Simulation summary

When MoGeO4 in Pmmm is calculated with r2SCAN meta-GGA, the volume of the unit cell (12 atoms) is 125.2 Å³ and the volume per atom is 10.44 Å³.
We ran r2SCAN meta-GGA on monoclinic Ba4GaO in P21/m and found that its volume of the unit cell (Z = 2) is 488.8 Å³ and its volume per atom is 40.73 Å³.
When rhombohedral In4NPSb2 in R3m is calculated with DFT (PBEsol), the volume of the unit cell (hexagonal axes, 24 atoms) is 647.9 Å³.
When monoclinic Cd4S3Te in Pm is calculated with DFT-LDA, the volume of the unit cell is 206.2 Å³ and the number of atoms in the cell is 8.